DFT results

When AlTiTaO$_6$ (space group P4$_2$nm, tetragonal) (temperature: 300) is calculated with r²SCAN+U, the phonon thermal conductivity κ$_{ph}$ in the direction where it is highest, from the Boltzmann equation with r2SCAN+U at 300 K is 3.68 W/m-K, the κ$_l$,avg (300 K, isotopically pure, BTE, r²SCAN+U) is 3.67 W/m-K, the 4-phonon to total scattering rate ratio τ$_{4ph}$⁻¹/τ$_{tot}$⁻¹ for heat-carrying modes (phonon BTE, r2SCAN+U, 300 K) is 15.6 %, the r2SCAN+U BTE phonon MFP at 50% thermal conductivity accumulation at 300 K is 7.5 nm, the lattice thermal conductivity along the a axis at 300 K from the Boltzmann transport equation with r2SCAN+U is 3.63 W/m-K and the κ$_{lat}$,b (300 K, BTE, r²SCAN+U) is 3.63 W/m-K.